| Compound | Functional | Volume of the conventional unit cell [Å³] | Number of formula units Z |
|---|---|---|---|
| tetragonal lanthanum oxyfluoride | HSE06 | 96.60 | 2 |